According to HSE06, Mo$_{3}$Cu [Pm$\bar{3}$n] (remark: doubtful: it includes the strain energy of another functional's geometry) has a heat of formation of 0.3 eV/atom.